{"compound": "NaGe2N3", "space_group": "Cmc21", "system": "wavelength: 355, thickness: 2000, diameter: 50, bias: 3, gap: HSE06, bands: semilocal", "method": "AMSET (on r2SCAN's bands)", "mobility of electrons in the photodiode [cm²/(V s)]": 366.1, "mobility of holes in the photodiode [cm²/(V s)]": 15.4}
{"compound": "BaSrCaMgSi2O8", "space_group": "P3m1", "system": "n-type conduction", "method": "HSE06 + spin-orbit coupling", "Seebeck coefficient at 900 K (doping 1e+18 per cm³) [μV/K]": -534, "Seebeck coefficient at 900 K (doping 1e+19 per cm³) [μV/K]": -338, "Seebeck coefficient at 900 K (doping 1e+20 per cm³) [μV/K]": -162}
{"compound": "Ta2Te2Se3S3", "space_group": "C2", "system": "superlattice period 2 + 2", "method": "DFT-PBEsol", "density of states within about 0.4 eV of the Fermi level [states/eV per atom]": 0.319}
{"compound": "PrIr3B2", "space_group": "P6/mmm", "method": "DFT-r2SCAN", "field gradient's asymmetry (B)": 0.00}
{"compound": "C8H8N2S2", "space_group": "P2_1/c", "method": "r2SCAN + spin-orbit coupling", "valence spin splitting [meV]": 0.00, "valence spin splitting coefficient α [eV Å]": 0.00, "conduction spin splitting [meV]": 0.00, "conduction spin splitting coefficient α [eV Å]": 0.00}
{"compound": "Fr4O5Te", "space_group": "I4", "method": "r2SCAN+rVV10 shifted to the HSE06 gap", "refractive index at 589 nm (across c)": 1.90, "refractive index at 589 nm (along c)": 1.83}
{"compound": "Zr6AlSn2", "space_group": "P-62m", "method": "DFT-r2SCAN", "permittivity at 633 nm (ε1)": -4.2, "permittivity at 633 nm (ε2)": 16}
{"compound": "NaCaPuCl6", "space_group": "P-31c", "method": "r2SCAN+U", "energy above hull [meV/atom]": 22, "density [g/cm³]": 3.32}
{"compound": "BaMg2Si2O7", "space_group": "C2/c", "system": "(110) surface, ending in half a plane of O over O", "method": "DFT-r2SCAN", "computed gap at face [eV]": 4.17}
{"compound": "Co2Pt3", "space_group": "I4/mmm", "method": "PBEsol+DMFT", "largest lasting moment of a d shell in the paramagnet [μB]": 1.313, "largest instantaneous moment of a d shell [μB]": 1.806}
{"compound": "KNbTe2", "space_group": "R3m", "method": "r2SCAN+rVV10", "net moment [μB per atom]": 0.00}
{"compound": "L10 NiFe", "space_group": "P4/mmm", "method": "DFT-HSE06", "energy of formation [eV per atom]": -0.18}
{"compound": "glassy Se71Si29", "method": "r2SCAN+rVV10", "remark": "a learned potential made the glass", "density [g/cm³]": 3.39}
{"compound": "Y3InAl3", "space_group": "C2/m", "method": "DFT-r2SCAN", "magnetisation [T]": 0.076, "spin polarisation at Fermi level [%]": 11}
{"compound": "glassy Si0.7Ca0.24Al0.06O0.41N0.88", "method": "r2SCAN+rVV10", "remark": "a learned potential made the glass; this method failed its lab check; its conductivities tend to be low", "Allen-Feldman thermal conductivity (600 K) [W/(m K)]": 1.25}
{"compound": "K4RaU3O12", "space_group": "R-3m", "method": "r2SCAN + spin-orbit coupling", "r2SCAN gap with the coupling [eV]": 1.75}
{"compound": "BiCrTiO6", "space_group": "P4_2nm", "method": "r2SCAN+U", "bulk over shear modulus": 2.11, "longitudinal sound speed [km/s]": 7.01, "transverse sound speed [km/s]": 3.78, "mean sound speed [km/s]": 4.22, "Debye temperature [K]": 559, "minimum lattice thermal conductivity [W/(m K)]": 1.6}
{"compound": "C14H12CuN4O4", "space_group": "C2/c", "method": "r2SCAN+rVV10", "effective density of valence states at 300 K [per cm³]": 1.1e+21, "distance to the next valence band of its spin [eV]": 0.00, "distance to the valence top of the other spin [eV]": 0.61}
{"compound": "Sc2Se3", "space_group": "R-3", "method": "HSE06 + spin-orbit coupling", "undoped Seebeck coefficient with scattering by density of states (900 K) [μV/K]": 872}
{"compound": "CaAu2In4", "space_group": "Cmmm", "method": "DFT-r2SCAN", "unscreened plasma energy of free electrons [eV]": 6.06, "least unscreened plasma energy over polarisations [eV]": 4.15, "lowest plasmon [eV]": 10.95, "plasmonic quality −ε1/ε2 at 633 nm": 0.99, "sunlight absorbed by an opaque piece [%]": 22, "daylight through a 10 nm film [%]": 16}
{"compound": "NdDyH2I4", "space_group": "P-6m2", "method": "r2SCAN+rVV10 shifted to the HSE06 gap", "refractive index at long wavelengths": 2.31, "electronic permittivity": 5.32, "refractive index at 589 nm": 2.41, "birefringence at long wavelengths": 0.023, "birefringence at 589 nm": 0.036, "Abbe number": 17}
{"compound": "T-yttrium orthoniobate", "method": "MN12-SX", "onset of strong absorption (10 per μm) [eV]": 6.143, "reflectance at 589 nm [%]": 12.30, "refractive index at 589 nm": 2.080, "extinction coefficient at 589 nm": 0.000, "refractive index at 193 nm": 3.023, "extinction coefficient at 193 nm": 0.411}
{"compound": "clinoenstatite (magnesium metasilicate)", "method": "DFT-HSE06", "computed band gap [eV]": 6.72, "lab value": "MgSiO3 (enstatite, Pbca): band gap = 8.8 eV (300 K, normal-incidence specular reflectance)"}
{"compound": "YNiGa3", "space_group": "Pnma", "method": "DFT-r2SCAN", "volume [Å³ per atom]": 17.1}